First-principles data

BaMnFeP2 (space group I-4m2) was studied in DFT (PBEsol), where its unit-cell parameter a equals 3.790 Å and its c-axis lattice parameter equals 12.14 Å. MnAu₈In₂ (space group C2/m) was studied in DFT (r2SCAN), where its Mn 3d electron count per atom (filled states) equals 5.5, its centre of gravity of the occupied Mn 3d states with respect to the Fermi energy equals -3.64 eV, its Au 5d electron count per atom (filled states) equals 9.7, its centre of gravity of the occupied Au 5d states with respect to the Fermi energy equals -4.70 eV, its In 5s electron count per atom (filled states) equals 1.3 and its centre of gravity of the occupied In 5s states with respect to the Fermi energy equals -6.38 eV. Ba3SrS2H4 (space group Cm) was studied in DFT (PBEsol) (remark: doubtful), where its electron effective mass equals 0.67 m_e. Within DFT (r2SCAN), Zr6CN2 (space group P-31m) is found to have a bulk modulus under hydrostatic loading of 150 GPa. Pm₆CrSi₂S₁₄ (space group P1) was studied in DFT (r2SCAN) (remark: 4f levels left out), where its hull distance equals 0.0 meV per atom, its volumetric mass density equals 4.68 g/cm^3 and its total magnetic moment without the 4f contribution equals 0.00 μB per formula unit. Au₄ZnIn₂Sn₃ (space group P3m1) was studied in DFT (r2SCAN) (remark: metallic, and in good metals electrons carry most of the heat), where its K/μ equals 4.19, its longitudinal sound velocity vL equals 3.16 km/s, its shear wave velocity equals 1.35 km/s, its average elastic wave velocity vm equals 1.52 km/s, its ΘD equals 160 K and its theoretical minimum κL equals 0.41 W/m·K. A (101)-oriented surface of YNi₂Ge₂ (space group I4/mmm) (Y termination above Ni and, on the other side, Ni termination above Ge) was studied in DFT (r2SCAN), where its average surface energy equals 1.64 J/m2 and its azimuthally averaged mean surface stress (tensile > 0) equals 0.7 N/m. A (112̄6)-oriented surface of Hf₃O (space group R3̄c) was studied in DFT (r2SCAN), where its γ_surf equals 2.2 J/m2.